r2SCAN with HSE06 band edges gives a Ce substitutional on Li (CeLi) in Li₄UO₅ in No. 87 (remark: further charges may be stable) a (2+/3+) thermodynamic transition level above the valence band edge of 2.00 eV and a (2+/3+) thermodynamic transition level below the conduction band edge of 2.04 eV.